crystal	symmetry	theory	result
K5Mo11O31	P2	r2SCAN+U	cell volume V (47 atoms) 616.2 Å³
Mg2GeO4	Fd-3m	DFT-r2SCAN	cell volume V (56 atoms) 561.1 Å³; volume per atom 10.02 Å³
YbOsB$_{2}$	Pnma	DFT-r2SCAN	cell volume V 192.0 Å³; number of atoms in the cell 16
Sb2InP3	P-6m2	DFT-PBE	cell volume V 162.0 Å³; number of atoms in the cell 6
BaSiO$_{3}$ (barium metasilicate)	C2/c	DFT-r2SCAN	cell volume V 1027 Å³; number of atoms in the cell 60
BiPO$_{4}$ (bismuth orthophosphate)	P2$_{1}$3	DFT-r2SCAN	cell volume V (24 atoms) 316.3 Å³
V2HfCN2	P3m1	DFT-PBE	cell volume V 119.1 Å³; number of formula units Z 2
Ag$_{2}$AlBSe$_{4}$	I$\bar{4}$	r2SCAN-L	cell volume V 352.6 Å³; number of formula units Z 2
SnSi$_{3}$	Cm	r2SCAN-L	cell volume V 372.2 Å³; number of formula units Z 4
HfSn2SiO8	C2/m	DFT-r2SCAN	cell volume V (Z = 2) 263.9 Å³
Hf3ZrCN3	Cm	DFT-PBE	cell volume V (Z = 2) 193.2 Å³
Ba3Zn11	Immm	SG4	cell volume V 582.7 Å³; number of atoms in the cell 28; volume per atom 20.81 Å³
beta-potassium tetrahydridoborate	-	DFT-r2SCAN	cell volume V 143.5 Å³; number of formula units Z 2
In$_{2}$NP	R3m	DFT-PBE	cell volume V (hexagonal axes) 252.0 Å³; number of formula units Z 3
Ca2CoAu3	C2/m	HISS	cell volume V 249.9 Å³; number of formula units Z 2
rock-salt calcium monotelluride	Fm$\bar{3}$m	DFT-PBEsol	cell volume V (Z = 4) 249.9 Å³
Ta$_{3}$NbC$_{4}$	Pmm2	DFT (LDA)	cell volume V 88.97 Å³; number of formula units Z 1
(HClO)$_{2}$(Cl$_{2}$)	P2$_{1}$/c	r2SCAN+D4	cell volume V (16 atoms) 321.4 Å³
TaW$_{2}$	Cmmm	r2SCAN+D3(BJ)	cell volume V (12 atoms) 195.3 Å³
NaLiO	F$\bar{4}$3m	HISS	cell volume V 133.7 Å³; number of atoms in the cell 12
NbAl$_{5}$	P6$_{3}$22	PET-OMat-S (machine-learned potential)	cell volume V (12 atoms) 195.7 Å³
LaY3N4	Pm-3m	DFT-r2SCAN	cell volume V (Z = 1) 126.0 Å³; volume per atom 15.74 Å³
L12 PdCu$_{3}$	-	DFT-r2SCAN	cell volume V 49.56 Å³; number of atoms in the cell 4; volume per atom 12.39 Å³
CuNi$_{2}$TeO$_{6}$	P1	DFT-r2SCAN	cell volume V 104.1 Å³; number of formula units Z 1